formula & space group & functional & remark & me* [m_0] \\
\hline
MnSnS4 & P2/m, No. 10 & r2SCAN+rVV10 & - & 0.71 \\
PtSe & P42/mmc & r2SCAN meta-GGA & - & 0.65 \\
C4H11ClSi & Pna21, No. 33 & r2SCAN+rVV10 & - & 1.50 \\
CsS2O4 & P21/c & r2SCAN meta-GGA & - & 17.00 \\
Tl2AgI3 & R-3, No. 148 & r2SCAN+rVV10 & - & 0.51 \\
Sr2ZnPBi & P21/m, No. 11 & GGA-PBEsol & doubtful: the gap is so narrow that the bands may be inverted & 0.52 \\
WMoSSe3 & Pmc21 & DFT-LDA & doubtful & 0.91 \\
Cs3Ca2CdBr9 & P-3m1, No. 164 & r2SCAN+rVV10 & - & 0.55 \\